| Compound | Symmetry | Functional | Remark | Net moment per formula unit [μB] |
|---|---|---|---|---|
| Hg9O2F14 | P-3 | r2SCAN+rVV10 | - | 0.00 |
| Sr2VInAl2S8 | P-42m | HSE | another spin order may be lower | 2.00 |
| Co3PtN | P-4m2 | LDA | not the ground state | 0.02 |
| SnNb2O6 | Pnma | r²SCAN | - | 0.00 |
| Al4Si2C5 | R-3m | r²SCAN | - | 0.00 |
| LaDyO2Cl2 | P4/nmm | r2SCAN+rVV10 | 4f moments left out | 0.00 |
| Ti3WRu3Co | P4mm | MS-B86bl | another spin order may be lower | 2.02 |
| rhombohedral CsPbF3 | - | GGA-PBE | - | 0.00 |